[BEEF-vdW] SrNi2SiGe (Fmm2): volume of the conventional unit cell (Z = 4) = 353.2 Å³
[HSE12s] Sr2Ag3In (Cm): volume of the conventional unit cell = 333.3 Å³, number of formula units Z = 2
[r2SCAN] Ni3Sc (Pmc2_1): volume of the conventional unit cell = 307.0 Å³, number of formula units Z = 6, volume per atom = 12.79 Å³
[r2SCAN] beta-SrBr2 (Fm-3m): volume of the conventional unit cell = 406.1 Å³, number of atoms in the cell = 12, volume per atom = 33.84 Å³
[r2SCAN+D3(BJ)-ATM] BeCd3Te4 (P3m1): volume of the conventional unit cell (8 atoms) = 252.7 Å³
[vdW-DF3-opt2] SnSb2Te4 (R-3m): volume of the conventional unit cell (hexagonal axes) = 678.3 Å³, number of atoms in the cell = 21
[r2SCAN] K2CdTl3 (Cm): volume of the conventional unit cell (Z = 2) = 402.7 Å³, volume per atom = 33.56 Å³
[SevenNet-l3i5 (machine-learned potential)] elpasolite LuNaCs2F6: volume of the conventional unit cell = 755.5 Å³, number of formula units Z = 4, volume per atom = 18.89 Å³
[r2SCAN] Al3AuY3Ge2 (P-62m): volume of the conventional unit cell (Z = 1) = 182.5 Å³, volume per atom = 20.28 Å³
[HSE06] ZnZr3O (Cmcm): volume of the conventional unit cell (20 atoms) = 338.1 Å³, volume per atom = 16.91 Å³
[rev-vdW-DF2] PtTaSe4 (C2/m): volume of the conventional unit cell = 274.7 Å³, number of formula units Z = 2
[optB88-vdW] LiPdSi2 (Cmcm): volume of the conventional unit cell (Z = 4) = 266.4 Å³
[SevenNet-l3i5 (machine-learned potential)] SnZnO3 (Pnma): volume of the conventional unit cell = 230.0 Å³, number of formula units Z = 4, volume per atom = 11.50 Å³
[r2SCAN] TiV2Co9 (P-3m1): volume of the conventional unit cell = 133.1 Å³, number of atoms in the cell = 12
[PBEsol] SrZn5 (P6/mmm): volume of the conventional unit cell (6 atoms) = 106.4 Å³, volume per atom = 17.73 Å³
[MACE-MPA-0 (machine-learned potential)] WVC2 (Pmm2): volume of the conventional unit cell (4 atoms) = 39.34 Å³
[LDA] Si: volume of the conventional unit cell (8 atoms) = 158.9 Å³
[PBEsol] Sn2HfGeO8 (Cmmm): volume of the conventional unit cell = 277.0 Å³, number of formula units Z = 2
[r2SCAN+rVV10] RbTeSe (C2): volume of the conventional unit cell = 463.8 Å³, number of atoms in the cell = 12
[optB88-vdW] CoRuY4 (I422): volume of the conventional unit cell (Z = 2) = 282.9 Å³
[OFR2] TiPdAl (P63/mmc): volume of the conventional unit cell = 90.05 Å³, number of atoms in the cell = 6, volume per atom = 15.01 Å³
[PBEsol] NiPdFe (C2/m): volume of the conventional unit cell (Z = 4) = 146.9 Å³
[r2SCAN+rVV10] VHg3S2F6 (C2/m): volume of the conventional unit cell = 424.1 Å³, number of formula units Z = 2, volume per atom = 17.67 Å³
[PBEsol] GaAgS2 (R-3m): volume of the conventional unit cell (hexagonal axes) = 205.2 Å³, number of atoms in the cell = 12
[LDA] Co3Fe3LiP4 (P-6m2): volume of the conventional unit cell = 116.4 Å³, number of atoms in the cell = 11
[optB88-vdW] Li5NaTePo2 (Imm2) (remark: doubtful: the cell isn't fully relaxed): volume of the conventional unit cell (18 atoms) = 473.5 Å³, volume per atom = 26.31 Å³
[r2SCAN+rVV10] ClF3 (C2/m): volume of the conventional unit cell (16 atoms) = 223.8 Å³
[PET-OMAD-S (machine-learned potential)] Mo4Bi3YN12 (C2): volume of the conventional unit cell = 613.4 Å³, number of formula units Z = 2
[r2SCAN] MoB2 (Pmmn): volume of the conventional unit cell = 57.12 Å³, number of formula units Z = 2, volume per atom = 9.520 Å³
[CHGNet 0.3.0+D3(BJ) (machine-learned potential)] wurtzite GaN (P63mc): volume of the conventional unit cell (4 atoms) = 45.89 Å³
[r2SCAN] Ga2Ru2LaB (P4/mmm): volume of the conventional unit cell = 99.18 Å³, number of formula units Z = 1
[SevenNet-l3i5 (machine-learned potential)] Ga6P2AsSb3 (P3m1): volume of the conventional unit cell = 302.1 Å³, number of atoms in the cell = 12